DFT results

We ran r2SCAN+rVV10 on amorphous C56H33B11 at 2.242 g/cm³ (remark: a learned potential made the glass; the glass is under strong stress) and found that its P is 13.1 GPa. When amorphous Si48N47H5 at 2.860 g/cm³ is calculated with r2SCAN+rVV10 (remark: a learned potential made the glass), the P is -0.7 GPa. When a-SiC₄.₈₈₂ (2.499 g/cm3) is calculated with r2SCAN+rVV10 (remark: a learned potential made the glass), the P is -1.1 GPa. When a-C:H (19 at.% H, 2.206 g/cm3) is calculated with r2SCAN+rVV10 (remark: a learned potential made the glass), the P is 7.3 GPa. We ran r2SCAN+rVV10 on amorphous boron-carbon-nitrogen (26 at.% B, 48 at.% C and 26 at.% N, 3.254 g/cm3) (remark: a learned potential made the glass; the glass is under strong stress) and found that its P is 22.3 GPa.